Simulation summary

kesterite Ag2ZnGeS4 in I-4 by r²SCAN -> maximum thickness-shear electromechanical coupling coefficient k² 6.8 %, highest e31,f of a substrate-clamped film 0.41 C/m², highest thin-film figure of merit for energy harvesting (e31,f²/ε) 2.0 GPa